* Ni4Cu3Si (I4/mmm): DFT-r2SCAN Ni 3d projected DOS at the Fermi level (states/eV per Ni atom) 0.44, Cu 3d projected DOS at the Fermi level (states/eV per Cu atom) 0.16, Si 3p projected DOS at the Fermi level (states/eV per Si atom) 0.29